| Formula | Space group | Functional | Result | experiment |
|---|---|---|---|---|
| K3NdSm2Se6 | C2/m | r2SCAN+rVV10 shifted to the HSE06 gap | refractive index at long wavelengths 2.29; electronic permittivity 5.26; refractive index at 589 nm 2.45; birefringence at long wavelengths 0.137; birefringence at 589 nm 0.191; Abbe number 9.9 | - |
| FeW3P6O24 | P1 | r2SCAN+U shifted to the HSE06 gap | refractive index at long wavelengths 1.90; electronic permittivity 3.61; refractive index at 589 nm 1.85; birefringence at long wavelengths 0.038; birefringence at 589 nm 0.240; onset of direct absorption at 1 per μm 1.60 eV | - |
| niobium oxide NbO2 | I4_1/a | r2SCAN shifted to the HSE06 gap | refractive index at long wavelengths 3.04; electronic permittivity 9.25; refractive index at 589 nm 3.52; birefringence at long wavelengths 0.276; birefringence at 589 nm 0.180; onset of direct absorption at 1 per μm 1.60 eV | NbO2 (low-temperature tetragonal, I41/a): electronic permittivity 7.4 (along c, 298 K, IR reflectance oscillator fit) |
| strontium scandium gallium selenide Sr2ScGaSe5 | Cmc2_1 | r2SCAN+rVV10 shifted to the HSE06 gap | refractive index at long wavelengths 2.52; electronic permittivity 6.35; refractive index at 589 nm 2.75; birefringence at long wavelengths 0.072; birefringence at 589 nm 0.116; onset of direct absorption at 1 per μm 2.31 eV | - |
| radium rhenium hydride RaReH9 | P6_3/mmc | r2SCAN shifted to the HSE06 gap | refractive index at long wavelengths 1.89; electronic permittivity 3.58; refractive index at 589 nm 1.93; birefringence at long wavelengths 0.041; birefringence at 589 nm 0.046; Abbe number 36 | - |
| sodium silver uranium telluride Na3AgU2Te6 | C2/m | r2SCAN+rVV10 shifted to the HSE06 gap | refractive index at long wavelengths 3.02; electronic permittivity 9.10; refractive index at 589 nm 2.58; birefringence at long wavelengths 0.893; birefringence at 589 nm 1.002; onset of direct absorption at 1 per μm 1.49 eV | - |
| Na2SrOsO5 | Immm | r2SCAN shifted to the HSE06 gap | refractive index at long wavelengths 2.38; electronic permittivity 5.65; refractive index at 589 nm 2.89; birefringence at long wavelengths 0.279; birefringence at 589 nm 1.412; onset of direct absorption at 1 per μm 1.51 eV | - |
| C11H9F2NO3 | P2_1 | r2SCAN+rVV10 shifted to the HSE06 gap | refractive index at long wavelengths 1.67; electronic permittivity 2.78; refractive index at 589 nm 1.70; birefringence at long wavelengths 0.112; birefringence at 589 nm 0.125; Abbe number 34 | - |
| strontium tantalum oxide Sr6Ta2O11 | P1 | r2SCAN shifted to the HSE06 gap | refractive index at long wavelengths 1.89; electronic permittivity 3.57; refractive index at 589 nm 1.92; birefringence at long wavelengths 0.018; birefringence at 589 nm 0.018; Abbe number 39 | - |
| lithium rhodium titanium oxide Li4RhTiO6 | C2 | r2SCAN shifted to the HSE06 gap | refractive index at long wavelengths 2.37; electronic permittivity 5.60; refractive index at 589 nm 2.19; birefringence at long wavelengths 0.423; birefringence at 589 nm 1.281; onset of direct absorption at 1 per μm 1.67 eV | - |
| Sr2PbSe3 | Immm | r2SCAN+rVV10 shifted to the HSE06 gap | refractive index at long wavelengths 2.63; electronic permittivity 6.93; refractive index at 589 nm 2.97; birefringence at long wavelengths 0.244; birefringence at 589 nm 0.608; onset of direct absorption at 1 per μm 2.62 eV | - |
| silver tin telluride Ag14Sn2Te9 | P-1 | r2SCAN+rVV10 shifted to the HSE06 gap | refractive index at long wavelengths 3.81; electronic permittivity 14.5; refractive index at 589 nm 4.22; birefringence at long wavelengths 0.410; birefringence at 589 nm 0.843; onset of direct absorption at 1 per μm 1.00 eV | - |
| GdRbTeS | R3m | r2SCAN+rVV10 shifted to the HSE06 gap | refractive index at long wavelengths 2.39; electronic permittivity 5.72; refractive index at 589 nm 2.66; birefringence at long wavelengths 0.145; birefringence at 589 nm 0.293; onset of direct absorption at 1 per μm 2.54 eV | - |
| sodium yttrium vanadium oxide Na4Y3VO8 | C2/m | r2SCAN+U shifted to the HSE06 gap | refractive index at long wavelengths 1.82; electronic permittivity 3.29; refractive index at 589 nm 1.84; birefringence at long wavelengths 0.112; birefringence at 589 nm 0.122; Abbe number 40 | - |
| barium tin telluride Ba4SnTe5 | I4/mmm | r2SCAN+rVV10 shifted to the HSE06 gap | refractive index at long wavelengths 2.88; electronic permittivity 8.27; refractive index at 589 nm 2.38; birefringence at long wavelengths 0.326; birefringence at 589 nm 0.666; onset of direct absorption at 1 per μm 1.41 eV | - |
| PbZrB2O6 | R-3c | r2SCAN shifted to the HSE06 gap with spin–orbit coupling | refractive index at long wavelengths 1.96; electronic permittivity 3.84; refractive index at 589 nm 2.00; birefringence at long wavelengths 0.066; birefringence at 589 nm 0.069; Abbe number 30 | - |